Simulation summary

Task: estimate the DFT (r2SCAN) result for Ba2Au3Al4Si [P-4m2].
Answer: ΔE_hull 59 meV per atom, cohesive energy of the solid 3.90 eV/atom, density of states at the Fermi level 0.52 per eV per atom, bare linear specific-heat coefficient γb 12.2 mJ/(mol K²), ρ 7.43 g cm⁻³ and formation energy E_f calculated with spin–orbit coupling (SOC) -0.582 eV/atom

Q: What does DFT (r2SCAN) give for Ba2Pd6AlAs [No. 166]?
A: The ΔE_hull is 68 meV per atom, the cohesive energy of the solid is 4.24 eV/atom, the density of states at the Fermi level is 0.11 per eV per atom, the bare linear specific-heat coefficient γb is 2.6 mJ/(mol K²) and the ρ is 7.68 g cm⁻³.

Q: What does DFT (r2SCAN) give for YZr2N3 [No. 164]?
A: The ΔE_hull is 9 meV per atom, the cohesive energy of the solid is 6.94 eV/atom, the density of states at the Fermi level is 0.26 per eV per atom, the bare linear specific-heat coefficient γb is 3.66 mJ/(mol K²) and the ρ is 6.79 g cm⁻³.

Task: estimate the DFT (r2SCAN) result for PdAu2Sn4 [No. 166].
Answer: ΔE_hull 45 meV per atom, cohesive energy of the solid 3.61 eV/atom, density of states at the Fermi level 0.43 per eV per atom, bare linear specific-heat coefficient γb 7.14 mJ/(mol K²), ρ 10.06 g cm⁻³ and formation energy E_f calculated with spin–orbit coupling (SOC) -0.191 eV/atom

Task: estimate the DFT (r2SCAN) result for CoPd2Te2 [Ibam].
Answer: ΔE_hull 72 meV per atom, cohesive energy of the solid 3.72 eV/atom, density of states at the Fermi level 0.39 per eV per atom, bare linear specific-heat coefficient γb 4.55 mJ/(mol K²), ρ 9.54 g cm⁻³ and formation energy E_f calculated with spin–orbit coupling (SOC) -0.217 eV/atom

Task: estimate the DFT (r2SCAN) result for YFe2BC [Cmcm].
Answer: ΔE_hull 101 meV per atom, cohesive energy of the solid 5.72 eV/atom, density of states at the Fermi level 0.29 per eV per atom, bare linear specific-heat coefficient γb 3.45 mJ/(mol K²) and ρ 6.22 g cm⁻³

Q: What does DFT (r2SCAN) give for Ti2VMo2 [No. 166]?
A: The ΔE_hull is 41 meV per atom, the cohesive energy of the solid is 5.13 eV/atom, the density of states at the Fermi level is 1.10 per eV per atom, the bare linear specific-heat coefficient γb is 12.95 mJ/(mol K²) and the ρ is 7.30 g cm⁻³.

Task: estimate the DFT (r2SCAN) result for Nb2V5Mo5 [No. 12].
Answer: ΔE_hull 41 meV per atom, cohesive energy of the solid 5.45 eV/atom, density of states at the Fermi level 0.79 per eV per atom, bare linear specific-heat coefficient γb 22.2 mJ/(mol K²) and ρ 8.49 g cm⁻³

Q: What does DFT (r2SCAN) give for ordered Y2Ga0.5Al0.5 [No. 15]?
A: The ΔE_hull is 85 meV per atom, the cohesive energy of the solid is 4.18 eV/atom, the density of states at the Fermi level is 0.84 per eV per atom, the bare linear specific-heat coefficient γb is 5.91 mJ/(mol K²) and the ρ is 4.47 g cm⁻³.

Q: What does DFT (r2SCAN) give for Ca6MgAl [I4/mmm]?
A: The ΔE_hull is 36 meV per atom, the cohesive energy of the solid is 2.30 eV/atom, the density of states at the Fermi level is 0.80 per eV per atom, the bare linear specific-heat coefficient γb is 15.04 mJ/(mol K²) and the ρ is 1.71 g cm⁻³.

Q: What does DFT (r2SCAN) give for NaEuPd4 [No. 216]?
A: The ΔE_hull is 0.0 meV per atom, the cohesive energy of the solid is 3.79 eV/atom, the density of states at the Fermi level is 1.07 per eV per atom, the bare linear specific-heat coefficient γb is 15.18 mJ/(mol K²) and the ρ is 8.92 g cm⁻³.

Q: What does r2SCAN+rVV10 give for Rb2CeThS4 [No. 10]?
A: The ΔE_hull is 36 meV per atom, the cohesive energy of the solid is 5.10 eV/atom, the density of states at the Fermi level is 0.62 per eV per atom, the bare linear specific-heat coefficient γb is 11.76 mJ/(mol K²), the ρ is 4.82 g cm⁻³ and the formation energy E_f calculated with spin–orbit coupling (SOC) is -2.018 eV/atom.

Q: What does DFT (r2SCAN) give for NiGe [P6/mmm]?
A: The ΔE_hull is 95 meV per atom, the cohesive energy of the solid is 4.43 eV/atom, the density of states at the Fermi level is 0.59 per eV per atom, the bare linear specific-heat coefficient γb is 2.76 mJ/(mol K²) and the ρ is 7.84 g cm⁻³.

Q: What does DFT (r2SCAN) give for La3Ru2Si4 [No. 12]?
A: The ΔE_hull is 83 meV per atom, the cohesive energy of the solid is 5.58 eV/atom, the density of states at the Fermi level is 0.59 per eV per atom, the bare linear specific-heat coefficient γb is 12.51 mJ/(mol K²) and the ρ is 6.31 g cm⁻³.

Q: What does DFT (r2SCAN) give for ZrV5Mo6 [No. 71]?
A: The ΔE_hull is 91 meV per atom, the cohesive energy of the solid is 5.28 eV/atom, the density of states at the Fermi level is 0.80 per eV per atom, the bare linear specific-heat coefficient γb is 22.6 mJ/(mol K²) and the ρ is 8.54 g cm⁻³.

Task: estimate the DFT (r2SCAN) result for CaRh4B4 [P42/n].
Answer: ΔE_hull 11 meV per atom, cohesive energy of the solid 5.98 eV/atom, density of states at the Fermi level 0.38 per eV per atom, bare linear specific-heat coefficient γb 8.01 mJ/(mol K²) and ρ 7.38 g cm⁻³